At the r²SCAN level, Sc<sub>3</sub>Zr<sub>7</sub>W<sub>2</sub>N<sub>12</sub> (scandium zirconium tungsten nitride) in #12 shows a cell volume V (Z = 2) of 552.0 Å³.
At the r²SCAN+U+rVV10 level, AsBr₅Mg₂Mn₂ in P3̄m1, #164 shows a cell volume V (20 atoms) of 504.4 Å³.
At the HSE06 level, Na<sub>3</sub>BO<sub>3</sub> in #176 shows a cell volume V of 171.4 Å³, a number of atoms in the cell of 14 and a volume per atom of 12.24 Å³.
At the AM05 level, AlNbO<sub>4</sub> (aluminum niobium oxide) in #13 shows a cell volume V (Z = 2) of 122.0 Å³.
At the r²SCAN+rVV10 level, SrMo2N3 in P-6m2 shows a cell volume V of 69.00 Å³ and a number of formula units Z of 1.
According to r²SCAN+rVV10, SnGeO<sub>2</sub> in #129 has a cell volume V of 123.0 Å³ and a number of formula units Z of 2.
According to SevenNet-l3i5 (machine-learned potential), MnCoP (manganese cobalt phosphide) in #62 has a cell volume V (Z = 4) of 135.3 Å³ and a volume per atom of 11.27 Å³.
According to r²SCANh, S₁₅SrTeZn₁₅ in Pmn2₁, #31 has a cell volume V of 1332 Å³, a number of formula units Z of 2 and a volume per atom of 20.82 Å³.
At the PBE+D3(BJ) level, ordered GaTe<sub>0.5</sub>Se<sub>0.5</sub> in #160 shows a cell volume V (hexagonal axes, 12 atoms) of 326.4 Å³.
According to r²SCAN, Mg<sub>2</sub>Pb<sub>2</sub>As<sub>2</sub>O<sub>8</sub>ClF in #5 has a cell volume V of 462.9 Å³ and a number of atoms in the cell of 32.
According to PBEsol, the Zr-Nb-Ga compound Zr<sub>4</sub>NbGa<sub>3</sub> in #140 has a cell volume V (32 atoms) of 597.9 Å³ and a volume per atom of 18.69 Å³.
At the rev-vdW-DF2 level, MgSnO<sub>2</sub> (magnesium tin oxide) in #99 shows a cell volume V (Z = 1) of 71.83 Å³.
According to r²SCAN+rVV10, CdHg<sub>2</sub>Te<sub>3</sub> (cadmium mercury telluride) in #36 has a cell volume V (Z = 4) of 833.3 Å³.
According to LDA+U, tetragonal zircon VBiO<sub>4</sub> has a cell volume V of 341.3 Å³ and a number of formula units Z of 4.
According to rev-vdW-DF2, 1T-ZrTe<sub>2</sub> in #164 has a cell volume V (3 atoms) of 89.46 Å³.
At the GFN1-xTB (tight binding) level, InP (indium phosphide) in #194 shows a cell volume V of 82.31 Å³ and a number of atoms in the cell of 4.